DFT results

Task: estimate the r²SCAN with HSE06 band edges result for a W-for-Ti substitution (W_Ti) in tetragonal BaTiO3 in P4mm, No. 99 (remark: further charges may be stable; By its imaginary polar vibration the perfect crystal would distort at 0 K, and these numbers are for the undistorted form).
Answer: trap level E_t − E_v (2+/1+) 3.08 eV